| Formula | Space group | Case | Functional | Remark | Result |
|---|---|---|---|---|---|
| Ba2NiTeO6 | R-3m | (11-20) surface, ending in 2 O over Ba2NiTeO2, from the bulk band edges | r2SCAN+U | - | surface EA 3.09 eV |
| BaAgBi | P4/nmm | (100) facet, thickness t = 12.4 Å | mTASK | - | surface EA 2.09 eV |
| SrCu2O3 | Cmmm | (001) surface, ending in half a plane of Sr over Cu2O3, from the bulk band edges | r²SCAN | - | surface EA 0.92 eV |
| Rb₂Pt(CN)₄ | Imma | (100) facet, outermost layer a half-occupied layer of Rb, subsurface N, from the bulk band edges | r²SCAN | - | surface EA 2.20 eV |
| CaP₄ | P2₁/c | (001) facet, outermost layer P, subsurface P and P, from the bulk band edges | r²SCAN | - | surface EA 4.63 eV |
| V3O6(AsO4) | P-4m2 | (001) surface, ending in 5 O over V, from the bulk band edges | r2SCAN+rVV10 | - | surface EA 6.09 eV |
| SrV₂O₆ | C2/m | (110) facet, thickness t = 10.0 Å | HSE06 | doubtful: the cells may differ in a second way, such as a distortion that only some of them made, so their differences needn't come from the stated change | surface EA 3.30 eV |
| BaTa₂V₂O₁₁ | R3̄m | (101̄4) facet, outermost layer a half-occupied layer of Ta₂O₆, subsurface V, from the bulk band edges | r²SCAN | - | surface EA 5.24 eV |
| SiTe | C2 | ultrathin sheet, 2 layers thick | HSEsol | doubtful: this k-mesh is coarse for a metal | surface EA 3.57 eV |
| Cd₃Hg₂STe₄ | P1 | (010) facet, thickness t = 6.7 Å | GGA-PBEsol | - | surface EA 3.98 eV |
| SrCo(CO₃)₂ | P1̄ | (11̄1) facet, outermost layer O, subsurface O and SrCoC₂O₂, from the bulk band edges | r2SCAN+U | - | surface EA 2.22 eV |
| Ga4TeSeS2 | - | sheet, -0.75% uniaxial strain along a shortest lattice vector | LDA | doubtful | EA 4.13 eV |